Simulation summary

r2SCAN predicts that Ca2GeO4 (Pnma, No. 62) has a unit cell volume of 404.3 Å³ and a number of atoms in the cell of 28.